First-principles data

Formula; Space group; Method; Result
rhombohedral Li2TaNbO6; R-3; MACE-MPA-0+D3(BJ) (machine-learned potential); "unit-cell volume (hexagonal axes) 323.3 Å³; number of formula units Z 3"
Nb3WPt8; Immm; SevenNet-l3i5 (machine-learned potential); "cell volume V 394.8 Å³; number of formula units Z 2"
orthorhombic CoNiSn8; C222; optB86b-vdW; "cell volume 449.8 Å³; number of atoms in the cell 20; volume per atom 22.49 Å³"
tetragonal KAcPb2Se4; I4/mmm; r2SCAN+SOC; "unit-cell volume 498.5 Å³; number of formula units Z 2"
tetragonal Li2AlBSe4; I-4; rVV10+U; "volume of the unit cell 336.1 Å³; number of formula units Z 2"
orthorhombic KB4P5; P2221; DFT-r2SCAN; "unit cell volume 284.8 Å³; number of formula units Z 2"
hexagonal KSrCO3F; P-6m2; DFT-PBEsol; unit cell volume (7 atoms) 111.5 Å³
tetragonal CsNaWO4; I-4; DFT-r2SCAN; "unit cell volume 315.1 Å³; number of atoms in the cell 14"
alpha-GeTe; R3m; DFT-r2SCAN; "conventional cell volume (hexagonal axes, Z = 3) 167.9 Å³; volume per atom 27.98 Å³"
CuAu-ordered GaP0.5As0.5; -; PET-OMat-S (machine-learned potential); cell volume (4 atoms) 89.15 Å³
Pb7Se3Te4; R-3m; DFT-r2SCAN; "volume of the conventional unit cell (hexagonal axes) 1364 Å³; number of formula units Z 3"
trigonal Ag2PdI6; P-31m; r2SCAN+rVV10; "conventional cell volume 304.7 Å³; number of formula units Z 1"
tetragonal VCo3Si6; P-4c2; DFT-r2SCAN; "unit-cell volume 246.2 Å³; number of atoms in the cell 20; volume per atom 12.31 Å³"
hexagonal MoTaN2; P-6m2; AM05; "conventional cell volume (4 atoms) 40.82 Å³; volume per atom 10.21 Å³"
hexagonal TiZn2; P-62m; DFT-HSE06; "unit cell volume (9 atoms) 135.6 Å³; volume per atom 15.07 Å³"
orthorhombic LiScTe2; Pnnm; PET-OMAD-S (machine-learned potential); volume of the unit cell (Z = 2) 197.3 Å³